Computed values

Zr₈Sn₂C₄SbAs (Imm2) / DFT-r2SCAN / average distance d_avg from As to the 12 nearest atoms 3.138 Å